First-principles data

| Crystal | Space group | Method | Result |
|---|---|---|---|
| C18H14N4O3 | P-1 | r²SCAN+rVV10 | C 2p orbital occupancy per atom 2.6; C 2p-band center vs. VBM (occupied states) -5.09 eV; H 1s orbital occupancy per atom 0.6; H 1s-band center vs. VBM (occupied states) -6.32 eV; O 2p orbital occupancy per atom 4.5; O 2p-band center vs. VBM (occupied states) -4.16 eV |
| Yb(HF)(BF4)2F | P21/m | r2SCAN | H 1s orbital occupancy per atom 0.3; H 1s-band center vs. VBM (occupied states) -6.54 eV; F 2p orbital occupancy per atom 5.5; F 2p-band center vs. VBM (occupied states) -2.95 eV |
| Er5Rh4Ge10 | P4/mbm | r2SCAN | Ge 4p orbital occupancy per atom 2.8; Ge 4p-band center vs. E_F (occupied states) -3.26 eV |
| Cs2NaCmAt6 | Fm-3m | r²SCAN+rVV10 | Cs 5p orbital occupancy per atom 6.0; Cs 5p-band center vs. VBM (occupied states) -8.01 eV; Cm 6d electron count per atom (filled states) 1.9; occupied Cm 6d band center relative to the VBM -2.58 eV; Cm 5f electron count per atom (filled states) 7.2; occupied Cm 5f band center relative to the VBM -2.80 eV |